Q: What does r2SCAN+rVV10 give for CoRhBi (space group Cmcm)?
A: The shear elastic modulus is 39 GPa and the Young's modulus E is 107 GPa.

Q: What does hybrid DFT (HSE06) give for the Se-S pair (Se_{As}–S_{As}) in GaAs (gallium monoarsenide) (remark: the host may rearrange around S_As–Se_As(0))?
A: The metastable (+1/0) level relative to the valence band maximum is 0.73 eV and the metastable (+1/0) level's depth below the conduction band minimum is 0.62 eV.

Q: What does DFT (r2SCAN) give for PtCoO2 (space group R-3m) (+1.2% biaxial strain parallel to (0001))?
A: The minimum optical phonon frequency ω_min at the Γ point (imaginary modes negative) is 163.3 cm-1.

Task: estimate the DFT (r2SCAN) result for Cs5Np2F12 (space group C2/m).
Answer: atomic volume 22 Å³ per atom

Task: estimate the r2SCAN0 result for Cd2Si2PSbAs2 (space group C2) (uniaxial strain ε = +2% along [010]).
Answer: theoretical direct band gap 2.051 eV, strain-induced change in total energy 2.206 meV atom⁻¹ and uniaxial stress σ (positive in tension) 1.477 GPa

Task: estimate the r2SCAN+rVV10 result for Sn3O4 (space group Pbcn).
Answer: density 6.23 g cm⁻³, energy relative to the most stable decomposition products 31 meV atom⁻¹ and E_coh 4.76 eV atom⁻¹

Task: estimate the DFT (r2SCAN) result for KMgTeI (space group P3m1).
Answer: minimum optical phonon frequency ω_min at the Γ point (imaginary modes negative) 42.57 cm-1, isotropic average of the lattice thermal conductivity tensor at 300 K 1.496 W/m-K, κ_lat ⊥ c at 300 K 1.669 W/m-K, lattice thermal conductivity in the c direction at 300 K 1.148 W/m-K and κl,avg (300 K, no isotope scattering) 1.516 W/m-K

Q: What does DFT (r2SCAN) give for Y2CoRu3 (0001) (space group R-3m) (terminated by half a layer of Co, with Y beneath)?
A: The E_vac − EF is 2.7 eV.

Task: estimate the r2SCAN+rVV10 result for Cs2TeI4Br2 (space group I4/mmm).
Answer: mean net atomic charge of Cs from Bader analysis 0.85 e, mean net atomic charge of Te from Bader analysis 1.08 e, mean net atomic charge of I from Bader analysis -0.42 e and mean net atomic charge of Br from Bader analysis -0.54 e

Task: estimate the DFT (r2SCAN) result for YSc3Pt2 (space group Pmc21).
Answer: small-sphere absorption in water over the 400–700 nm range 20 μm²/μm³ and small-sphere absorption in water over the 700–1350 nm range 6.5 μm²/μm³

Q: What does r2SCAN+rVV10 give for ordered CdI1.5Br0.5 (space group Pmm2)?
A: The shortest Cd–Br distance is 2.64 angstrom and the shortest Cd–I distance is 2.79 angstrom.

Q: What does r2SCAN+U give for CaNiTi(PO4)3 (space group R3c)?
A: The Vzz(Ca) is -5.36 ×10²¹ V/m², the Ca-site field-gradient asymmetry parameter is 0.00, the Ca quadrupolar coupling constant CQ (absolute value) is 5.29 MHz, the highest nuclear quadrupole resonance frequency of calcium is 1.13 MHz, the Vzz(Ni) is 0.26 ×10²¹ V/m² and the Ni-site field-gradient asymmetry parameter is 0.00.

Task: estimate the DFT (r2SCAN) result for La2Pd6Si (space group P-3m1).
Answer: Pd quadrupolar coupling constant CQ (absolute value) 176 MHz, highest nuclear quadrupole resonance frequency of palladium 48.7 MHz, Vzz(Si) -2.79 ×10²¹ V/m² and Si-site field-gradient asymmetry parameter 0.00

Q: What does r2SCAN + spin-orbit coupling give for K2GeAs2 (space group Ibam) (remark: The undoped crystal's own electrons and holes change the coefficient by 10 μV/K or more up to 10¹⁸ per cm³ at 900 K, and the second set's often at heavier doping and lower temperature too. Those values hang on the gap, and on giving electrons and holes the same relaxation time. r2SCAN usually makes a gap too narrow. HSE06 gives these bands a gap of 1.58 eV)?
A: The Seebeck coefficient along a at zero doping and T = 600 K is -812 μV K⁻¹, the Seebeck coefficient along a at zero doping and T = 900 K is -510 μV K⁻¹, the intrinsic Seebeck coefficient along the b axis at 600 K is -421 μV K⁻¹, the intrinsic Seebeck coefficient along the b axis at 900 K is -398 μV K⁻¹, the thermopower S (undoped, c direction, 600 K) is 259 μV K⁻¹ and the thermopower S (undoped, c direction, 900 K) is 93 μV K⁻¹.

Task: estimate the hybrid DFT (HSE06) result for Tl2PdF3I (space group Amm2) (in the unit cell of Cs2PdF3I).
Answer: theoretical direct band gap 2.169 eV

Q: What does DFT (r2SCAN) give for monoclinic Pt3Si (temp. 600 K)?
A: The frequency at which the normalised accumulated lattice thermal conductivity reaches 50% is 53 cm-1 and the frequency at which the normalised accumulated lattice thermal conductivity reaches 90% is 128 cm-1.

Q: What does r2SCAN+rVV10 give for C3H16N6O2S3 (space group C2/c)?
A: The shear elastic modulus is 7.6 GPa, the Young's modulus E is 20.1 GPa, the Poisson's ratio ν is 0.31, the density is 1.55 g cm⁻³, the bulk modulus (K) is 17.2 GPa and the universal elastic anisotropy index is 2.1.

Task: estimate the r2SCAN + spin-orbit coupling result for holes in Cd2UO5 (space group C2/c).
Answer: absolute Seebeck coefficient S(T = 300 K) at doping level N = 1e+18 cm⁻³ 691 μV K⁻¹, absolute Seebeck coefficient S(T = 300 K) at doping level N = 1e+19 cm⁻³ 492 μV K⁻¹, absolute Seebeck coefficient S(T = 300 K) at doping level N = 1e+20 cm⁻³ 295 μV K⁻¹ and absolute Seebeck coefficient S(T = 300 K) at doping level N = 1e+21 cm⁻³ 104 μV K⁻¹

Q: What does hybrid DFT (HSE06) give for CdHgSeTe (space group Pmm2) (+1% biaxial strain in the (010) plane)?
A: The theoretical energy gap is 0.4 eV.

Task: estimate the SOGGA result for BaLiPt (space group P4/nmm).
Answer: isotropic shear modulus μ (Hill approximation) 18.84 GPa, Young's modulus E in the Hill approximation 49.03 GPa, elastic stiffness c11 70.79 GPa, elastic stiffness c12 33.86 GPa, elastic stiffness c13 32.13 GPa and elastic stiffness c33 44.45 GPa

Q: What does BEEF-vdW give for Sc2ZrGaC (space group P4/mmm) (in the unit cell of Sc2TiGaC) (remark: without LO-TO splitting)?
A: The highest optical phonon frequency at Γ is 753 cm-1.

Q: What does DFT (r2SCAN) give for MgNi6As3P (space group P-6m2)?
A: The mean Bader atomic volume of magnesium is 5.8 Å^3, the mean Bader atomic volume of nickel is 11.2 Å^3, the mean Bader atomic volume of arsenic is 18.3 Å^3 and the mean Bader atomic volume of phosphorus is 13.6 Å^3.

Task: estimate the r2SCAN with HSE06 band edges result for Li on Cd's site in Cd3(AsO4)2 (space group P21/c) (site 4e at 0.36 0.69 0.63, in the growth that favours it most) (remark: further charges may be stable).
Answer: defect formation energy at the valence band maximum (q = +1) 2.01 eV, defect formation energy at the valence band maximum (q = 0) 2.04 eV and defect formation energy at the valence band maximum (q = -1) 3.20 eV

Task: estimate the DFT (r2SCAN) result for Sr3Zn3In (space group Cmcm).
Answer: worst-axis ρ0λ 58.2 ×10⁻¹⁶ Ω m²

Q: What does r2SCAN+rVV10 give for C10H10N8Ni (space group P-1)?
A: The elastic stiffness constant C45 is -0.9 GPa, the elastic stiffness constant C46 is 1.9 GPa and the elastic stiffness constant C56 is -1.1 GPa.

Task: estimate the DFT (r2SCAN) result for Bi2MgRuO6 (space group P2_1/c).
Answer: 2p-projected electron count per O site in the occupied bands 5.0 and centroid of the occupied O 2p PDOS (E_VBM = 0) -3.91 eV

Task: estimate the hybrid DFT (HSE06) result for Hg2ZnTe3 (space group Imm2).
Answer: atomic volume 33 Å³ per atom

Task: estimate the DFT (r2SCAN) result for AgRh(PO4)2 (space group P-1).
Answer: pressure shift rate of the highest-frequency vibrational mode 3.7 cm-1/GPa, Grüneisen constant of the highest-frequency vibration 0.21, min. Grüneisen γ (modes ≥ 50 cm-1) 0.0 and bulk modulus 62 GPa

Task: estimate the r2SCAN+rVV10 result for Y2MnFe (space group R3m).
Answer: Y 4d PDOS at EF (states/eV/Y atom) 0.76, Mn 3d PDOS at EF (states/eV/Mn atom) 0.64 and Fe 3d PDOS at EF (states/eV/Fe atom) 0.43

Task: estimate the DFT (PBEsol) result for a neutral As-site vacancy (V_{As}) (site 6 of 6) in In2Ga5As6Sb (space group Imm2) (28-atom supercell, referenced to the pure elements).
Answer: energy of formation 2.5 eV

Q: What does r2SCAN + spin-orbit coupling give for holes in KSbF6 (space group P42/mcm) (remark: The holes are so heavy that they may hop rather than move in bands, which the calculation assumes)?
A: The maximum PF/τ at 300 K is 8.3 ×10¹⁰ W/(m K² s), the maximum PF/τ at 600 K is 7.8 ×10¹⁰ W/(m K² s) and the maximum PF/τ at 900 K is 7.5 ×10¹⁰ W/(m K² s).

Task: estimate the r2SCAN+U result for AgCo2O4 (space group Pmmn).
Answer: atomic volume 11 Å³ per atom